First-principles data

Q: What does r2SCAN+U+rVV10 give for RbMnRhCl6 (P312, trigonal)?
A: The site moments (Mn) is 4.49 μB.

Q: What does DFT-LDA give for In3AuAl3Ge2 (P-62m, hexagonal) (remark: doubtful)?
A: The density of states within about 0.2 eV of the Fermi level is 0.370 states/eV per atom.

Q: What does r²SCAN give for La3CoSn7 (Amm2, orthorhombic)?
A: The unscreened plasma energy of free electrons is 3.14 eV, the least unscreened plasma energy over polarisations is 1.56 eV, the lowest plasmon is 13.42 eV, the plasmonic quality −ε1/ε2 at 633 nm is 0.10, the sunlight absorbed by an opaque piece is 40 % and the daylight through a 10 nm film is 21 %.

Task: estimate the r2SCAN shifted to the HSE06 gap result for monoclinic Cu2SiS3 (Cc, monoclinic).
Answer: calculated onset above band gap 0.12 eV, onset of direct absorption at 10 per μm 2.88 eV, direct absorption at 589 nm 0.00 per μm and efficiency of an ideal solar cell 0.5 μm thick by direct absorption 11.2 %

Q: What does DFT-LDA give for ZrTiGe4 (Amm2) (remark: doubtful: it includes the strain energy of another functional's geometry)?
A: The formation energy is -0.60 eV per atom.

Task: estimate the r2SCAN+U result for KMnGa2(PO4)3·2H2O (C2/c).
Answer: other spins edge below the valence band top 1.44 eV and other spins edge above the conduction band bottom 0.11 eV

In experiments on FeBO3 (R-3c), the shear modulus is 115.1 GPa (trigonal, 298 K, Hill average from measured single-crystal stiffnesses, Brillouin scattering), the Poisson's ratio is 0.28 (trigonal, 298 K, Hill average from measured single-crystal stiffnesses, Brillouin scattering), the density is 4.28 g/cm³ (trigonal, 298 K, X-ray density) and the bulk modulus is 223.5 GPa (trigonal, 298 K, adiabatic, Hill average from measured single-crystal stiffnesses, Brillouin scattering).
Task: estimate the r2SCAN+U result for calcite-type iron borate.
Answer: shear modulus 104 GPa, Young's modulus 264 GPa, Poisson ratio 0.28, density 4.23 g/cm³, hydrostatic bulk modulus 189 GPa and universal anisotropy index 0.53

Q: What does r²SCAN give for K2NiF4-type calcium orthogermanate?
A: The mean Bader basin volume (Ca) is 11.6 Å³, the mean Bader basin volume (Ge) is 5.7 Å³ and the mean Bader basin volume (O) is 13.1 Å³.

Task: estimate the r2SCAN+rVV10 result for a V_Se[0] center in AgIn2AsSe2 (I-4m2, tetragonal) (Se-rich).
Answer: formation energy 2.41 eV

Q: What does r²SCAN give for Ta4Nb2Zn3C3 (C2/c, monoclinic)?
A: The electrons per atom (filled shells, Ta 5d) is 4.0, the band centre from the Fermi level (filled shells, Ta 5d) is -3.21 eV, the electrons per atom (filled shells, Nb 4d) is 4.2, the band centre from the Fermi level (filled shells, Nb 4d) is -2.95 eV, the electrons per atom (filled shells, Zn 3d) is 9.9 and the band centre from the Fermi level (filled shells, Zn 3d) is -7.00 eV.

Task: estimate the r²SCAN result for LaNiRhGe2 (I-4m2, tetragonal).
Answer: quadrupole coupling size (Ge) 37.9 MHz and highest NQR line (Ge) 6.22 MHz

Task: estimate the HSE result for Ga2AlN2P(100) surface (Imm2, orthorhombic) (10.2 Å film).
Answer: mean distance to the nearest neighbour 1.954 Å, distance between the film's outermost nuclei 9.562 Å and shortest distance between two atoms 1.792 Å

Task: estimate the r²SCAN result for YAu2Ge2 (I4/mmm, tetragonal).
Answer: mean Bader basin volume (Y) 16.9 Å³, mean Bader basin volume (Au) 22.5 Å³ and mean Bader basin volume (Ge) 18.5 Å³

Task: estimate the r²SCAN result for La3YAu2 (Pmc2_1, orthorhombic).
Answer: plasma frequency 2.58 eV, rms Fermi velocity 3.01 ×10⁵ m/s, resistivity times mean free path 23.2 ×10⁻¹⁶ Ω m², lowest plasma frequency 1.92 eV, highest plasma frequency 2.94 eV and resistivity times mean free path along best axis 18.7 ×10⁻¹⁶ Ω m²

Q: What does r²SCAN give for TiPd2 (Immm)?
A: The elastic constant (C44) is 82.2 GPa, the elastic constant (C55) is 63.2 GPa and the elastic constant (C66) is 102 GPa.

Q: What does r2SCAN+rVV10 give for the 99Ru Mössbauer spectrum of RuBi4 (P4/nbm, tetragonal)?
A: The isomer shift against Ru metal (Ru) is -0.69 mm/s, the quadrupole coupling (Ru) is -0.23 mm/s, the field gradient Vzz (Ru) is -3.00 ×10²¹ V/m² and the field gradient's asymmetry (Ru) is 0.00.

Task: estimate the r²SCAN result for ZrGa3(101) surface (I4/mmm, tetragonal).
Answer: work function 4.47 eV

Q: What does r²SCAN give for Lu6WO12 (R-3, rhombohedral)?
A: The Frohlich coupling (hole) is 5.7 and the Frohlich coupling (electron) is 7.2.

Task: estimate the HISS result for Au2In3Ag (P-4m2, tetragonal).
Answer: density of states within about 0.2 eV of the Fermi level 0.306 states/eV per atom

Task: estimate the r²SCAN result for BaCrSe2F (P2_1/m, monoclinic).
Answer: mean field temperature 221 K, Curie Weiss temperature 221 K and magnon bandwidth 59 meV

Q: What does r²SCAN give for Ce2CuGe6 (Amm2)?
A: The field gradient Vzz (Cu) is -1.12 ×10²¹ V/m², the field gradient's asymmetry (Cu) is 0.48, the quadrupole coupling size (Cu) is 5.96 MHz and the highest NQR line (Cu) is 3.09 MHz.

Q: What does r2SCAN+rVV10 with HSE06 band edges give for a gallium antimonide (110)/boron arsenide (110) stack?
A: The valence offset (film less substrate) is 0.14 eV and the conduction offset (film less substrate) is -1.00 eV.

Task: estimate the r2SCAN+rVV10 result for Ag3AlTe4 (I-42m).
Answer: wavelength (dip in reflectance) 580 nm and reflectance (dip in reflectance) 5 %

Q: What does r2SCAN+rVV10 with HSE06 band edges give for a Tm_In center in InAl2As3 (Cc, monoclinic) (in the growth that favours it most)?
A: The formation energy with Fermi level at valence band top (charge 0) is 1.89 eV and the formation energy with Fermi level at valence band top (charge -2) is 6.44 eV.